YAlO₃(001) contacted by Ti(101̄1) by r2SCAN+rVV10 with HSE06 band edges (remark: this method failed a lab check: a barrier's change between two metals on one substrate) → φ_Bn 2.73 eV, φ_Bp 4.62 eV
WSi₂ in contact with O-terminated diamond(001) by r2SCAN with HSE06 band edges (remark: this method failed its lab check) → φ_Bn 3.88 eV, φ_Bp 1.42 eV
amorphous Hf2P2O9 on GaSb by r2SCAN with hybrid band edges (remark: a learned potential made the glass; this method failed its lab check) → CBO (barrier for electrons) 3.108 eV, VBO (barrier for holes) 4.695 eV
Sb(0001) on YF3(010) (β-YF3 structure) by r2SCAN+rVV10 with HSE06 band edges → φ_Bn 3.95 eV
Te in place of As at the interface of Pt(001) on GaAs(001), 1.56×10¹⁴ per cm² by r²SCAN (remark: a lone dopant may differ; an idealized interface; this method failed its lab check on Si and Ge) → electron Schottky barrier height 0.60 eV, hole Schottky barrier height 0.36 eV
single-layer GeSe in contact with Pd(100) by r2SCAN+rVV10 with HSE06 band edges (remark: the sheet didn't stay whole; this method failed a lab check: a barrier's change between two contacts, against spectra) → φ_Bn 0.819 eV, φ_Bp 1.051 eV
TiO₂(101) [P4₂/mnm] contacted by FeSn(0001), coincidence cell 2 by r2SCAN+rVV10 with HSE06 band edges (remark: this method failed a lab check: a barrier's change between two metals on one substrate) → φ_Bn 0.437 eV, φ_Bp 2.94 eV